Computed values

HfTiPd$_{2}$Cu$_{2}$Al$_{2}$ (P$\bar{4}$m2) by DFT-r2SCAN → formation energy -0.6 eV atom⁻¹
Y$_{6}$Bi$_{3}$As$_{2}$Te (C2/m) by r2SCAN+rVV10 → partial DOS of Y 4d states at E$_{F}$ per eV and Y atom 0.32, partial DOS of Bi 6s states at E$_{F}$ per eV and Bi atom 0.001, partial DOS of Bi 6p states at E$_{F}$ per eV and Bi atom 0.075, partial DOS of As 4s states at E$_{F}$ per eV and As atom 0.002, partial DOS of As 4p states at E$_{F}$ per eV and As atom 0.044, partial DOS of Te 5s states at E$_{F}$ per eV and Te atom 0.002